CaMg6O12V5 (Cm, no. 8) by r2SCAN+U → magnetic moment per formula unit 0.00 μB
AuF8Na2 (C2/m, no. 12) by DFT (r2SCAN) → magnetic moment per formula unit 1.00 μB
Ba2Mn2Bi2O (P63/mmc) by r2SCAN+rVV10 → net magnetic moment 0.00 μB per formula unit
SSeSi (C2/m, no. 12) by DFT (r2SCAN) → magnetic moment 0.00 μB/formula unit
OsTa2V (Fm-3m, no. 225) by DFT (r2SCAN) (remark: the magnetic order is undecided) → total spin moment 0.00 μB/formula unit
Rb2(OH)2·H2O (P1, no. 1) by r2SCAN+rVV10 → net moment per formula unit 0.00 μB
tetragonal spinel CoMn2O4 by r2SCAN+U (remark: the magnetic order is undecided) → total spin moment per formula unit 0.00 μB
BiAsTeSe2 (R3m) by HSE06+D3 → net moment 0.00 μB/formula unit
Ba5F2O11Sc2Ti2 (I4/mmm, no. 139) by DFT (r2SCAN) → magnetic moment 0.00 μB/formula unit
cubic Laves phase Fe2Lu by optB88-vdW → total magnetic moment 2.90 μB/formula unit
Br2NbO (Cm, no. 8) by r2SCAN+rVV10 → total magnetic moment 0.00 μB per formula unit
AgCo5Cu (I4mm, no. 107) by hybrid DFT (HSE06) (remark: another spin order may be lower) → net magnetic moment 9.55 μB/formula unit